When orthorhombic SrAgAu$_{10}$ (Pmmm, #47) is calculated with r2SCAN, the optical reflectivity R at 450 nm is 50 %, the optical reflectivity R at 550 nm is 57 %, the optical reflectivity R at 633 nm is 58 % and the optical reflectivity R at 650 nm is 57 %.
When tetragonal Ru$_{2}$GaGe (P4/mmm, #123) is calculated with r2SCAN, the optical reflectivity R at 450 nm is 50 %, the optical reflectivity R at 550 nm is 40 %, the optical reflectivity R at 633 nm is 32 % and the optical reflectivity R at 650 nm is 30 %.
We ran r2SCAN on cubic VRhSn (F$\bar{4}$3m, #216) and found that its effective mass of electrons is 0.48 m₀.
When the cubic Mg$_{2}$Ge(110)/scheelite-type HfGeO$_{4}$(112) interface is calculated with r2SCAN+rVV10 with HSE06 band edges, the valence band lineup (film measured from the substrate) is 3.70 eV and the conduction band lineup (film measured from the substrate) is -2.12 eV.
We ran r2SCAN with HSE06 band edges on V$_\text{In}$ in cubic zinc indium sulfide (remark: further charges may be stable) and found that its (3+/2+) defect level above the top of the valence band is 0.49 eV, its (3+/2+) defect level below the bottom of the conduction band is 1.87 eV, its (2+/+) defect level above the top of the valence band is 0.67 eV, its (2+/+) defect level below the bottom of the conduction band is 1.69 eV, its (+/-) defect level above the top of the valence band is 1.27 eV and its (+/-) defect level below the bottom of the conduction band is 1.08 eV.
When N on O's site in BaGe2O5 (Cmce) (site 8f at 0 0.17 0.4) is calculated with r2SCAN with HSE06 band edges, the zero-phonon line energy E$_{ZPL}$ for capture of an electron by the defect with charge 0 is 2.17 eV, the Franck-Condon shift d$_{FC}$ for capture of an electron by a center of charge 0 is 0.93 eV, the mean phonon energy of the q → q − 1 electron-capture transition with q = 0 is 60 meV, the lower bound on the electron–phonon coupling strength (Huang–Rhys S) for electron capture at defect charge 0 is 15.7, the classical electron capture barrier for charge state 0 is 0.41 eV and the peak photon energy emitted if electron capture by the 0 charge state is radiative is 1.23 eV.
We ran r2SCAN on tetragonal Rb$_{2}$CaCl$_{2}$I$_{2}$ (I4/mmm, #139) (P = 6 GPa) and found that its min. optical phonon freq. at Γ (imag. as negative) is 42.30 cm^-1, its one-third of the trace of the high-frequency dielectric tensor is 3.188, its isotropically averaged refractive index n(λ → ∞) is 1.785 and its birefringence (n$_{e}$ − n$_{o}$) is 0.051.
We ran r2SCAN shifted to the HSE06 gap on monoclinic bismuth niobate (C2/c, #15) and found that its E$_{onset}$ (direct absorption, α = 1/μm) is 3.99 eV, its theoretical absorption onset relative to the band gap is 0.66 eV, its E$_{onset}$ (direct absorption, α = 10/μm) is 4.28 eV, its direct-transition absorption coefficient α(589 nm) is 0.00 per μm and its ideal PCE at 0.5 μm absorber thickness (direct transitions only) is 0.1 %.
When orthorhombic Y$_{2}$ZrRu$_{3}$ (Cmmm, #65) is calculated with r2SCAN, the imaginary part of the interband dielectric function at 0.5 eV is 29, the imaginary part of the interband dielectric function at 0.75 eV is 14, the imaginary part of the interband dielectric function at 1 eV is 7.2, the imaginary part of the interband dielectric function at 1.25 eV is 11, the imaginary part of the interband dielectric function at 1.5 eV is 16 and the imaginary part of the interband dielectric function at 2 eV is 15.
We ran HSE06 on trigonal CdP$_{2}$O$_{6}$N$_{2}$H$_{6}$ (P$\bar{3}$, #147) and found that its theoretical smallest valence-to-conduction band separation at the same k-point is 6.04 eV.
When trigonal Y$_{2}$CuAuGe$_{2}$ (P3m1, #156) is calculated with r2SCAN, the small-sphere absorption in water over the 400–700 nm range is 14 μm²/μm³ and the small-sphere absorption in water over the 700–1350 nm range is 1.7 μm²/μm³.
When orthorhombic TiMoGe$_{2}$Si$_{2}$ (Amm2, #38) (uniaxially strained by -2% along [001]) is calculated with PBEsol, the electronic density of states near the Fermi level (within about 0.2 eV) is 0.416 states/eV per atom, the strain energy per atom is 6.068 meV per atom and the σ (uniaxial, tension positive) is -6.814 GPa.